{"formula": "Rb2HfTe3", "sg": "P21/c", "xc": "r2SCANh", "cell volume [Å³]": 945.4, "number of atoms in the cell": 24, "volume per atom [Å³]": 39.39}
{"formula": "ordered Zr0.5Ti0.5O2", "sg": "Pnc2", "xc": "PBEsol", "cell volume [Å³]": 134.5, "number of atoms in the cell": 12}